Formula, Symmetry, Functional, Result
Cu2Y2Se, #187, GGA-PBEsol, volume of the unit cell 103.8 Å³; number of formula units Z 1
PbYBa, #139, PET-MAD-S 1.6 (machine-learned potential), volume of the unit cell (Z = 4) 452.5 Å³
Ni6TiGe, #123, r²SCAN, volume of the unit cell (8 atoms) 89.60 Å³
LaAgSi, Cmcm, HISS, volume of the unit cell 283.5 Å³; number of formula units Z 4; volume per atom 23.63 Å³
Sn2Cu3Pd3, #25, GGA-PBE, volume of the unit cell 127.5 Å³; number of atoms in the cell 8
RbK2LaBr6, R3, N12, "volume of the unit cell (hexagonal axes, 30 atoms) 1268 Å³; volume per atom 42.28 Å³"
w-BAs, -, DFT-LDA, volume of the unit cell (4 atoms) 53.43 Å³; volume per atom 13.36 Å³
CrCuSr2O3S, #129, GGA-PBEsol, volume of the unit cell (Z = 2) 227.5 Å³; volume per atom 14.22 Å³
bromargyrite (AgBr), -, GGA-PBEsol, volume of the unit cell 182.6 Å³; number of formula units Z 4
magnesite (MgCO3), R-3c, PET-OMat-S (machine-learned potential), "volume of the unit cell (hexagonal axes, Z = 6) 289.4 Å³"
In2CuSi2N5, #57, r²SCAN, volume of the unit cell (Z = 4) 510.0 Å³
LuAgCuZn3, Amm2, r²SCAN+D4, volume of the unit cell 194.2 Å³; number of atoms in the cell 12